Calculated properties

| Compound | Space group | System | Theory | Remark | Result |
|---|---|---|---|---|---|
| La2Ni4AuP3 | P-4m2, tetragonal | - | r2SCAN meta-GGA | - | absorptive part of the interband relative permittivity at 3 eV 11; absorptive part of the interband relative permittivity at 5 eV 9.0 |
| V2CuAu3 | Pm, monoclinic | - | DFT (PBEsol) | - | avg. distance from Au to its 10 NNs 2.764 angstrom; avg. distance from Cu to its 10 NNs 2.752 angstrom |
| TmS | Fm-3m, cubic | (001) face, 5.5 Å thick layer | DFT-LDA | - | spin polarization near EF -97.85 %; highest spin moment of any atom 1.148 μ_B |
| Sr2MnReO6 double perovskite | - | (010) face, top layer O, then O | r2SCAN meta-GGA | - | average surface stress (fxx + fyy)/2 (positive in tension) 0.6 N/m |
| BaBi2F8 | C2/m, monoclinic | (100) face, top layer 2 F, then F, from the bulk band edges | r2SCAN meta-GGA | - | VBM depth below vacuum 7.5 eV |
| Cs3CaMg2Cl9 | P-3m1, trigonal | - | r2SCAN+rVV10 | - | conduction-band effective mass 0.43 m0 |
| KTlIn2ICl3 | Pm, monoclinic | - | DFT (PBEsol) | - | E_form -1.0 eV/atom |
| Pb5S2Se2Te | R3m, rhombohedral | - | PET-OMat-S (machine-learned potential) | - | elastic stiffness coefficient c44 36.53 GPa; Voigt-Reuss-Hill Poisson ratio ν_VRH 0.282; polycrystalline longitudinal elastic wave velocity vl 3.135 km/s; isotropic aggregate VS 1.727 km/s; Debye temperature from elastic constants 184.8 K |
| MnGa2O4 | I-4, tetragonal | evaluated at temperature T = 600 K | r2SCAN+U | - | frequency at 50% cumulative lattice thermal conductivity 64 cm⁻¹; frequency at 90% cumulative lattice thermal conductivity 143 cm⁻¹ |
| Y2PdZnAl4 | Amm2 | - | OFR2 | - | near-Fermi-level density of states (DOS, window half-width ≈ 0.2 eV) 0.351 states/eV per atom |
| NiRuSi | Pnma, orthorhombic | - | r2SCAN meta-GGA | - | N_3d(EF) of Ni in states/(eV·Ni atom) 0.65; N_4d(EF) of Ru in states/(eV·Ru atom) 1.11; N_3p(EF) of Si in states/(eV·Si atom) 0.12 |
| ZB InP | - | +1.6% strain applied along the [110] axis | r2SCAN meta-GGA | - | strain energy per atom 1.856 meV atom⁻¹; applied uniaxial stress (σ > 0 for tension) 1.436 GPa |
| CuInVO5 | P21/c, monoclinic | - | r2SCAN+U | - | max. atomic moment 0.72 μ_B; magnetisation μ0M 0.00 T; E(lowest non-FM order) − E(FM) -1 meV per magnetic atom |
| RbInBiH | P3m1, trigonal | - | DFT (PBEsol) | - | elastic stiffness coefficient c44 11.82 GPa; Voigt-Reuss-Hill Poisson ratio ν_VRH 0.256; polycrystalline longitudinal elastic wave velocity vl 2.495 km/s; isotropic aggregate VS 1.430 km/s; Debye temperature from elastic constants 151.9 K |
| tetragonal TlInSe2 | I4/mcm, tetragonal | - | r2SCAN+rVV10 | - | largest phonon frequency in the Brillouin zone 235 cm⁻¹; phonon band centre 104 cm⁻¹; TD derived from the average phonon frequency 200 K; width of the largest phonon bandgap 29 cm⁻¹; ZPE 19.4 meV atom⁻¹; specific isochoric heat capacity cv at T = 298 K 0.203 J/(g K) |
| UScPo3 | Cmcm, orthorhombic | - | r2SCAN+rVV10 | Two compounds that might be among its lowest competing phases, U11Po20 (structure by analogy, space group P4, with 31 atoms in its primitive cell) and U8ScPo17 (structure by analogy, space group C2/m, with 26 atoms in its primitive cell), went uncalculated, so the energy above the hull may be too low | E above hull 0.0 meV atom⁻¹ |
| RuO2(101) [P42/mnm] deposited on CaGa4O7(100) [C2/c] | - | - | r2SCAN+rVV10 | - | minimum distance across the interface d_min 1.88 angstrom; interface dipole (ID) 0.276 eV |
| YAu2Zn4 | Cmmm, orthorhombic | - | r2SCAN meta-GGA | - | plasma frequency ωp 6.44 eV; vF,rms 8.81 ×10⁵ m/s; ρ·λ 11.2 ×10⁻¹⁶ Ω m²; lowest plasma frequency ωp 4.77 eV; max. plasma freq. 7.15 eV; electrical resistivity times electron mean free path (ρ·λ) for transport along the best axis 9.25 ×10⁻¹⁶ Ω m² |
| YSc12Al3 | P4/mmm, tetragonal | - | r2SCAN meta-GGA | metallic, and in good metals electrons carry most of the heat | B/G ratio 1.58; vl 5.91 km/s; vt 3.46 km/s; Debye velocity 3.84 km/s; Debye temperature TD 401 K; κph,min 0.88 W/m·K |
| CaPuO2(SeO3)2 | P-1, triclinic | - | r2SCAN meta-GGA | - | E above hull 12 meV atom⁻¹; E_coh per atom 4.75 eV/atom; mass per unit volume 5.13 g/cm3; ΔEf with SOC -2.015 eV/atom |
| K3ReO5 | P3121, trigonal | - | r2SCAN meta-GGA | - | volume 17 A^3/atom |
| FeAuO3 | C2/m, monoclinic | - | r2SCAN+U | - | E above hull 118 meV atom⁻¹; mass per unit volume 8.03 g/cm3; ΔEf with SOC -0.880 eV/atom |
| InCdBiCl6 | P312, trigonal | - | r2SCAN meta-GGA | - | E_form -1.2 eV/atom |
| BaSbO2F | Cmcm | - | r2SCAN meta-GGA | - | effective mass of electrons along the crystallographic c axis 0.49 m0; electron effective mass along [100] 0.80 m0; me* along b 28 m0 |
| BaThPt4 | F-43m | (100) surface | r2SCAN meta-GGA | - | surface energy γ 0.7 J/m2 |
| Na4Li2WNiAs4 | I222, orthorhombic | - | r2SCAN+rVV10 | - | E_form -0.5 eV/atom |
| C10H14MnO9 | P-1, triclinic | - | r2SCAN+rVV10 | - | largest spin magnetic moment in an atom-centered sphere 4.22 μ_B |
| VMo3 | Fm-3m | - | r2SCAN meta-GGA | - | volume 15 A^3/atom |
| Nb2Mo8Mn | C2/m | - | r2SCAN meta-GGA | - | Vzz(Nb) -2.10 ×10²¹ V/m²; asymmetry parameter of the electric field gradient at Nb 0.84; magnitude of e²qQ/h at the Nb site 16.3 MHz; maximum niobium nuclear quadrupole resonance (NQR) frequency 2.55 MHz; Vzz(Mn) -0.32 ×10²¹ V/m²; asymmetry parameter of the electric field gradient at Mn 0.38 |
| Sc5Ir3 | C2/m, monoclinic | - | r2SCAN meta-GGA | - | total DOS at the Fermi energy calculated with SOC 0.66 per eV per atom; spin-orbit-corrected cohesive energy E_coh 5.78 eV/atom |
| C20H12N4S4 | C2/c | - | r2SCAN+D3(BJ) | - | longest S–neighbour distance in the first coordination sphere 1.739 angstrom |
| YSc2MgCu4 | R-3m | - | r2SCAN meta-GGA | - | Vzz(Y) -5.09 ×10²¹ V/m²; asymmetry parameter of the electric field gradient at Y 0.00; Vzz(Sc) 2.49 ×10²¹ V/m²; asymmetry parameter of the electric field gradient at Sc 0.00; magnitude of e²qQ/h at the Sc site 13.2 MHz; maximum scandium nuclear quadrupole resonance (NQR) frequency 2.83 MHz |